compound & space group & method & result \\
\hline
Fe$_{4}$Co$_{3}$Ni & R$\bar{3}$m & r²SCAN & volume of the conventional unit cell (hexagonal axes, 24 atoms) 271.4 Å³ \\
YLuC$_{3}$N$_{6}$ & Cm & PET-OMAD-S (machine-learned potential) & volume of the conventional unit cell (22 atoms) 267.0 Å³ \\
SrPbTi$_{2}$O$_{6}$ & P4/mmm & PBE & volume of the conventional unit cell 123.8 Å³; number of formula units Z 1; volume per atom 12.38 Å³ \\
Mg$_{3}$ZnO$_{4}$ & Pm$\bar{3}$m & PBEsol & volume of the conventional unit cell 75.62 Å³; number of formula units Z 1 \\
NaAuF$_{6}$ & R$\bar{3}$ & r²SCAN+D3(BJ)-ATM & volume of the conventional unit cell (hexagonal axes, Z = 3) 306.2 Å³; volume per atom 12.76 Å³ \\
wurtzite ZnS & - & PBEsol & volume of the conventional unit cell 76.90 Å³; number of formula units Z 2 \\
HfCdZn$_{4}$ & P4/mmm & r²SCAN & volume of the conventional unit cell 98.46 Å³; number of atoms in the cell 6; volume per atom 16.41 Å³ \\
YCo$_{2}$Mg$_{3}$ & P6/mmm & optB86b-vdW & volume of the conventional unit cell 109.3 Å³; number of atoms in the cell 6 \\
TlPb6S7 & R-3 & PBEsol & volume of the conventional unit cell (hexagonal axes, 42 atoms) 1069 Å³; volume per atom 25.45 Å³ \\
MgO & Fm$\bar{3}$m & r²SCAN & volume of the conventional unit cell 74.32 Å³; number of formula units Z 4 \\
Zr2TiIn2 & C2/m & r²SCAN & volume of the conventional unit cell (10 atoms) 214.7 Å³ \\
CsAlS$_{2}$ & C2/c & PBE & volume of the conventional unit cell (Z = 4) 521.3 Å³ \\
T′-La2PdO4 & I4/mmm & r²SCAN & volume of the conventional unit cell (14 atoms) 209.3 Å³ \\
Cd2STe & P3m1 & PET-OMAD-S (machine-learned potential) & volume of the conventional unit cell (4 atoms) 117.0 Å³; volume per atom 29.26 Å³ \\
La$_{4}$Sc & R$\bar{3}$m & rMS-RPBEl & volume of the conventional unit cell (hexagonal axes, 15 atoms) 513.4 Å³ \\
NbS$_{2}$H & R3m & r²SCAN+D3(BJ) & volume of the conventional unit cell (hexagonal axes) 179.6 Å³; number of atoms in the cell 12 \\
Na$_{2}$U$_{3}$Se$_{8}$ & C2/m & r²SCAN+rVV10 & volume of the conventional unit cell (Z = 2) 797.2 Å³; volume per atom 30.66 Å³ \\
AgNaAl$_{2}$Te$_{4}$ & I$\bar{4}$ & PBEsol & volume of the conventional unit cell (Z = 2) 508.2 Å³ \\
CuIrS$_{2}$ & P2/m & HSE06 & volume of the conventional unit cell 135.4 Å³; number of atoms in the cell 8 \\
NiCoScF7 & P-1 & r²SCAN+U & volume of the conventional unit cell 240.8 Å³; number of atoms in the cell 20; volume per atom 12.04 Å³ \\
Sr$_{5}$Co$_{2}$Fe$_{2}$O$_{11}$ & I4/mmm & r²SCAN & volume of the conventional unit cell (40 atoms) 530.0 Å³; volume per atom 13.25 Å³ \\
BaMn$_{2}$GeAs & I4mm & r²SCAN & volume of the conventional unit cell (10 atoms) 227.9 Å³; volume per atom 22.79 Å³ \\
BiGeSbTe4 & I-4m2 & LDA & volume of the conventional unit cell (14 atoms) 440.7 Å³ \\
KSeO4 & P-1 & MACE-MPA-0 (machine-learned potential) & volume of the conventional unit cell (Z = 2) 220.5 Å³ \\
RuNiSi$_{2}$ & P2$_{1}$ & PBEsol & volume of the conventional unit cell (Z = 2) 95.68 Å³ \\
Pb$_{2}$SnZrO$_{6}$ & P4/mmm & MACE-MPA-0 (machine-learned potential) & volume of the conventional unit cell 144.3 Å³; number of atoms in the cell 10; volume per atom 14.43 Å³ \\
Sr6Au3Zn & P21/m & r²SCAN & volume of the conventional unit cell (Z = 2) 712.2 Å³; volume per atom 35.61 Å³ \\
H-LaBO$_{3}$ & - & PBE & volume of the conventional unit cell 131.1 Å³; number of atoms in the cell 10; volume per atom 13.11 Å³ \\
MoAu$_{4}$ & R$\bar{3}$m & EAM (force field) & volume of the conventional unit cell (hexagonal axes, 15 atoms) 255.6 Å³; volume per atom 17.04 Å³ \\
HfSi$_{2}$ & I4/mmm & r²SCAN & volume of the conventional unit cell (Z = 2) 95.49 Å³ \\
L12 Fe$_{3}$Ni & - & PBE & volume of the conventional unit cell 46.38 Å³; number of formula units Z 1; volume per atom 11.60 Å³ \\
B2 FeSi & - & PBEsol & volume of the conventional unit cell (Z = 1) 20.39 Å³ \\